DFT results

compound	symmetry	method	result
Cr3SeBr7	P3m1	r²SCAN + spin-orbit coupling	orbital magnetic moment of chromium with spins along c 0.011 μ_B; Cr orbital magnetic moment (spin quantization axis along a) 0.010 μ_B
Sc4CoPd2	R-3m	r²SCAN + spin-orbit coupling	orbital moment of Co with magnetisation in the [0.50 1 0.26] direction 0.044 μ_B